Computed values

* CsRbHgTe (F-43m): WC lowest ω_opt(Γ) (< 0 if imaginary) 30.71 cm⁻¹, onset of the high-absorption region (α ≥ 10/μm) 1.997 eV, reflectance (589 nm) 39.52 %, refractive index at a wavelength of 589 nm 4.108, imaginary part of the refractive index at 589 nm 1.038, refractive index at a wavelength of 193 nm 1.423
* Zn2Sn3O8 (P63mc): r²SCAN basal-plane hole effective mass 12 m₀, m_h* (∥ c) 5.7 m₀
* PuHg2CsBr8 (P-1): r2SCAN+rVV10 distance to the convex hull 61 meV/atom, cohesive energy E_c 2.71 eV atom⁻¹, mass density 5.49 g cm⁻³, energy of formation including the spin-orbit interaction -1.211 eV atom⁻¹
* NbGeAs (P4/nmm): DFT-LDA (remark: doubtful: it includes the strain energy of another functional's geometry) formation energy -0.5 eV atom⁻¹
* Nb4MoSn2Si (I4/mcm): r²SCAN ρλ along the worst axis 21.3 ×10⁻¹⁶ Ω m²
* NiTi2O5 (Cmcm): r²SCAN average volume per atom 11 Å3/atom
* RuGdO4(001) slab (P21/c), 3.6 Å thick: HSE (remark: not the ground state) magnetization M 1.3 Bohr magnetons per atom
* Al3IrZr3 (Cmcm): r²SCAN plasma energy ħω_p 3.87 eV, rms Fermi velocity ⟨v_F²⟩^(1/2) 4.35 ×10⁵ m/s, resistivity–mean free path product (ρλ) 15.6 ×10⁻¹⁶ Ω m², lowest plasma frequency ω_p 2.42 eV, maximum plasma energy ħω_p 5.63 eV, ρ × λ (best axis) 7.71 ×10⁻¹⁶ Ω m²